formula & space group & theory & result \\
\hline
tetragonal AlCo2Si & P4/mmm, no. 123 & HSE12s & unit-cell volume 43.82 Å³; number of formula units Z 1 \\
tetragonal ScSr2O3Cl & P4/nmm, no. 129 & hybrid DFT (HSE06) & unit cell volume (Z = 2) 236.7 Å³; volume per atom 16.91 Å³ \\
orthorhombic nickel monosilicide & Pnma, no. 62 & hybrid DFT (HSE06) & conventional cell volume 94.32 Å³; number of atoms in the cell 8 \\
HfMo2N & P4/nmm & DFT (r2SCAN) & unit cell volume (Z = 2) 110.1 Å³ \\
trigonal InCdLiS2 & P3m1, no. 156 & DFT-PBEsol & unit cell volume 114.1 Å³; number of formula units Z 1; volume per atom 22.82 Å³ \\
tetragonal silicon(IV) selenide (SiSe2) & I4/mcm, no. 140 & PET-OMat-S+D3(BJ) (machine-learned potential) & volume of the unit cell (12 atoms) 351.6 Å³; volume per atom 29.30 Å³ \\
Co2GeSi & P21 & DFT-PBE & conventional cell volume 93.64 Å³; number of formula units Z 2 \\
orthorhombic Hf2PbSrO6 & Imm2, no. 44 & r2SCAN+rVV10 & volume of the conventional unit cell 273.6 Å³; number of atoms in the cell 20 \\